Crystal	Space group	Theory	Result
K3CeY2S6	C2/m	r2SCAN+rVV10	electron density of states mass 1.1 m_e; effective density of conduction states at 300 K 2.9e+19 per cm³; distance to the next conduction band of its spin 0.14 eV; distance to the conduction bottom of the other spin 0.06 eV; hole density of states mass 21 m_e; effective density of valence states at 300 K 2.3e+21 per cm³
Nb2VRu9	P4/mmm	DFT-r2SCAN	permittivity at 633 nm (ε1) -5.4; permittivity at 633 nm (ε2) 35